Computed values

Calculations on Hf3Fe2Pd (space group P4/mmm) with r²SCAN yield a mean atomic volume of 17 Å³ per atom.
With r²SCAN, we obtain for Y3SiS2 (space group Immm) a mean atomic volume of 23 Å³ per atom.